Computed values

PBE linear response, Monte Carlo run on cubic Sr2CrMoO6 in Fm-3m, no. 225, transition: Curie finished: Curie point from linear-response theory = 482 K; vs expt.: Curie temperature 473 K (B-site ordered perovskite)